Calculated properties

| Compound | Space group | Theory | Average distance between Se and its 4 nearest neighbours [Å] | Average distance between S and its 4 nearest neighbours [Å] |
|---|---|---|---|---|
| Cd2Hg2SeS3 | C2 | r²SCAN | 2.654 | 2.560 |